First-principles data

| Formula | Space group | Theory | Plasma frequency [eV] | Rms Fermi velocity [×10⁵ m/s] | Resistivity times mean free path [×10⁻¹⁶ Ω m²] | Lowest plasma frequency [eV] | Highest plasma frequency [eV] | Resistivity times mean free path along best axis [×10⁻¹⁶ Ω m²] |
|---|---|---|---|---|---|---|---|---|
| YbB2O4 | Pbcn, No. 60 | r2SCAN meta-GGA | 0.57 | 1.45 | 483 | 0.51 | 0.65 | 395 |